Simulation summary

GGA-PBEsol predicts that AgInSeTe [No. 160] has a density of states within about 0.4 eV of the Fermi energy of 0.291 states/eV per atom. mBEEF gives the Mn-Fe-Al-Sn compound Mn2Fe4Al3Sn3 [No. 44] a density of states within about 0.4 eV of the Fermi energy of 0.493 states/eV per atom, a spin polarization near the Fermi level of -42.51 % and a max. atomic spin moment ms of 3.039 Bohr magnetons. optB88-vdW gives the Lu-Pt-Sn compound LuPtSn [No. 157] a density of states within about 0.4 eV of the Fermi energy of 0.374 states/eV per atom. HSE12s predicts that a neutral vacancy on the nickel sublattice (next to 9 Ni and 2 P) in lanthanum nickel phosphide (LaNi8P2) [No. 12] (33-atom cell) has a density of states within about 0.4 eV of the Fermi energy of 0.427 states/eV per atom. LDA predicts that CaCu2O3 [Pmmn] has a density of states within about 0.4 eV of the Fermi energy of 0.281 states/eV per atom. GGA-PBEsol gives chromium zirconium arsenide (CrZrAs2) [No. 164] a density of states within about 0.4 eV of the Fermi energy of 0.500 states/eV per atom, an isotropic shear modulus μ (Hill approximation) of 70.40 GPa, a VRH Young's modulus of 177.0 GPa, an elastic stiffness constant C11 of 176.8 GPa, an elastic stiffness constant C12 of 78.80 GPa and an elastic stiffness constant C13 of 96.09 GPa. r2SCAN+D3(BJ)+SOC gives Ti15In6Bi2As [Fmmm] a density of states within about 0.4 eV of the Fermi energy of 0.823 states/eV per atom. r²SCAN predicts that Cd3SeTe2 [P-3m1] (on the lattice of Sn3SeTe2) has a density of states within about 0.4 eV of the Fermi energy of 0.365 states/eV per atom.